Simulation summary

tetragonal AgPS3 [P4_2/mnm] by r²SCAN+rVV10 → ab-plane effective electron mass 3.8 m_e, effective electron mass in the c direction 2.5 m_e